Computed values

Compound; Symmetry; Case; Method; Remark; Result
Bi₂OSe₂; P4/nmm; electron carriers; r²SCAN + SOC; The undoped crystal's own electrons and holes change the coefficient by 10 μV/K or more up to 10¹⁹ per cm³ at 600 K and up to 10¹⁹ at 900 K, and the second set's often at heavier doping and lower temperature too. Those values hang on the gap, and on giving electrons and holes the same relaxation time. r2SCAN usually makes a gap too narrow. HSE06 gives these bands a gap of 0.48 eV; "Seebeck coefficient S at T = 900 K and doping concentration 1e+18 cm⁻³ -102 μV K⁻¹; Seebeck coefficient S at T = 900 K and doping concentration 1e+19 cm⁻³ -190 μV K⁻¹; Seebeck coefficient S at T = 900 K and doping concentration 1e+20 cm⁻³ -168 μV K⁻¹; Seebeck coefficient S at T = 900 K and doping concentration 1e+21 cm⁻³ -79 μV K⁻¹"
Ag2MgSiSe3S; Cm; holes; HSE06 + SOC; -; "Seebeck coefficient S at T = 900 K and doping concentration 1e+18 cm⁻³ 730 μV K⁻¹; Seebeck coefficient S at T = 900 K and doping concentration 1e+19 cm⁻³ 532 μV K⁻¹; Seebeck coefficient S at T = 900 K and doping concentration 1e+20 cm⁻³ 336 μV K⁻¹; Seebeck coefficient S at T = 900 K and doping concentration 1e+21 cm⁻³ 150 μV K⁻¹"
sylvanite AgAuTe₄; -; hole-type charge carriers; r²SCAN + SOC; The undoped crystal's own electrons and holes change the coefficient by 10 μV/K or more up to 10²⁰ per cm³ at 300 K, up to 10²⁰ at 600 K and up to 10²⁰ at 900 K, and the second set's often at heavier doping and lower temperature too. Those values, of which some even have their sign reversed, hang on the overlap, and on giving electrons and holes the same relaxation time. r2SCAN can close a real gap. HSE06 gives these bands a gap of 0.05 eV; "Seebeck coefficient S at T = 900 K and doping concentration 1e+18 cm⁻³ -8 μV K⁻¹; Seebeck coefficient S at T = 900 K and doping concentration 1e+19 cm⁻³ -3 μV K⁻¹; Seebeck coefficient S at T = 900 K and doping concentration 1e+20 cm⁻³ 47 μV K⁻¹; Seebeck coefficient S at T = 900 K and doping concentration 1e+21 cm⁻³ 104 μV K⁻¹"
AgInSeTe; Cc; electron carriers; HSE06 + SOC; -; "Seebeck coefficient S at T = 900 K and doping concentration 1e+18 cm⁻³ -340 μV K⁻¹; Seebeck coefficient S at T = 900 K and doping concentration 1e+19 cm⁻³ -166 μV K⁻¹"
Se₃Tl₂; C2/c; hole-type charge carriers; r²SCAN + SOC; The undoped crystal's own electrons and holes change the coefficient by 10 μV/K or more up to 10¹⁸ per cm³ at 600 K and up to 10¹⁹ at 900 K, and the second set's often at heavier doping and lower temperature too. Those values, of which some even have their sign reversed, hang on the gap, and on giving electrons and holes the same relaxation time. r2SCAN usually makes a gap too narrow. HSE06 gives these bands a gap of 0.97 eV; "Seebeck coefficient S at T = 900 K and doping concentration 1e+18 cm⁻³ -241 μV K⁻¹; Seebeck coefficient S at T = 900 K and doping concentration 1e+19 cm⁻³ 413 μV K⁻¹; Seebeck coefficient S at T = 900 K and doping concentration 1e+20 cm⁻³ 362 μV K⁻¹; Seebeck coefficient S at T = 900 K and doping concentration 1e+21 cm⁻³ 185 μV K⁻¹"
Mo₃S₄Te₂; P3m1; hole-type charge carriers; HSE06 + SOC; -; "Seebeck coefficient S at T = 900 K and doping concentration 1e+18 cm⁻³ -10 μV K⁻¹; Seebeck coefficient S at T = 900 K and doping concentration 1e+19 cm⁻³ -10 μV K⁻¹; Seebeck coefficient S at T = 900 K and doping concentration 1e+20 cm⁻³ -7 μV K⁻¹; Seebeck coefficient S at T = 900 K and doping concentration 1e+21 cm⁻³ 14 μV K⁻¹"
Ag₂AsO₆V; P1̄; hole-type charge carriers; HSE06 + SOC; The holes are so heavy that they may hop rather than move in bands, which the calculation assumes; "Seebeck coefficient S at T = 900 K and doping concentration 1e+18 cm⁻³ 827 μV K⁻¹; Seebeck coefficient S at T = 900 K and doping concentration 1e+19 cm⁻³ 629 μV K⁻¹; Seebeck coefficient S at T = 900 K and doping concentration 1e+20 cm⁻³ 430 μV K⁻¹; Seebeck coefficient S at T = 900 K and doping concentration 1e+21 cm⁻³ 232 μV K⁻¹"
alpha-BH₅LiN; -; hole-type charge carriers; r²SCAN + SOC; -; "Seebeck coefficient S at T = 900 K and doping concentration 1e+18 cm⁻³ 821 μV K⁻¹; Seebeck coefficient S at T = 900 K and doping concentration 1e+19 cm⁻³ 622 μV K⁻¹; Seebeck coefficient S at T = 900 K and doping concentration 1e+20 cm⁻³ 424 μV K⁻¹; Seebeck coefficient S at T = 900 K and doping concentration 1e+21 cm⁻³ 228 μV K⁻¹"